Calculated properties

We ran r2SCAN meta-GGA on Mg3BN3 in P4/mmm and found that its conventional cell volume (Z = 1) is 74.65 Å³.